First-principles data

According to G0W0+BSE, In2Si4O11 (space group P-1) has a binding energy of the lowest direct exciton of 1.410 eV, an energy of the lowest bright exciton of 3.564 eV and a refractive index at 589 nm with excitons of 1.622. According to HSE06+BSE, Y3ScO6 (space group R-3) (at 4 GPa) has a binding energy of the lowest direct exciton of 0.714 eV and a refractive index at 589 nm with excitons of 2.062. According to G0W0+BSE, triclinic C8H10N2O6 (space group P1, No. 1) (at 1.5 GPa) has a binding energy of the lowest direct exciton of 2.498 eV, an energy of the lowest bright exciton of 5.336 eV and a refractive index at 589 nm with excitons of 1.638. According to HSE06+BSE, orthorhombic aluminum titanium tin oxide (Al4TiSnO10) (space group Amm2, No. 38) has a binding energy of the lowest direct exciton of 1.395 eV, an energy of the lowest bright exciton of 4.284 eV and a refractive index at 589 nm with excitons of 1.956. At the HSE06+BSE level, monoclinic lutetium aluminum niobium oxide (LuAlNb2O8) (space group Cm, No. 8) (remark: doubtful) shows a binding energy of the lowest direct exciton of 0.782 eV, an energy of the lowest bright exciton of 4.518 eV and a refractive index at 589 nm with excitons of 2.099. According to G0W0+BSE, rhombohedral Li2MgC2O6 (space group R-3m, No. 166) has a binding energy of the lowest direct exciton of 2.261 eV and a refractive index at 589 nm with excitons of 1.609. At the HSE06+BSE level, monoclinic Ba2CaC3N6 (space group C2/m, No. 12) shows a binding energy of the lowest direct exciton of 0.712 eV and a refractive index at 589 nm with excitons of 1.949. According to HSE06+BSE, rhombohedral scandium aluminum oxide (ScAlO3) (space group R-3, No. 148) (keeping the GaAlO3 lattice) has a binding energy of the lowest direct exciton of 0.903 eV, an energy of the lowest bright exciton of 5.847 eV and a refractive index at 589 nm with excitons of 2.033.